| crystal | space group | method | result |
|---|---|---|---|
| Cu5Pd5Y2 | Pmmm | r2SCAN meta-GGA | density 8.86 g/cm³; energy above competing phases 38 meV/atom; cohesive energy 4.52 eV/atom; states at Fermi level 0.27 per eV per atom |
| AgAsBa | P-6m2 | r²SCAN+rVV10 | energy above hull 9 meV/atom; cohesive energy 3.76 eV/atom; density 6.48 g/cm³ |